Simulation summary

Crystal & Space group & Functional & Result \\
\hline
cubic Cu$_2$GaPt & F$\bar{4}$3m, no. 216 & DFT (r2SCAN) & Fermi-level DOS projected onto Cu 3d orbitals (per eV per Cu atom) 0.11; Fermi-level DOS projected onto Pt 5d orbitals (per eV per Pt atom) 0.29; Fermi-level DOS projected onto Ga 4s orbitals (per eV per Ga atom) 0.076; Fermi-level DOS projected onto Ga 4p orbitals (per eV per Ga atom) 0.39 \\
Ba2Ca3InAl5 & P-6m2 & DFT (r2SCAN) & Fermi-level DOS projected onto Ba 5d orbitals (per eV per Ba atom) 0.46; Fermi-level DOS projected onto Ca 3d orbitals (per eV per Ca atom) 0.37; Fermi-level DOS projected onto In 5s orbitals (per eV per In atom) 0.017; Fermi-level DOS projected onto In 5p orbitals (per eV per In atom) 1.38; Fermi-level DOS projected onto Al 3p orbitals (per eV per Al atom) 0.34 \\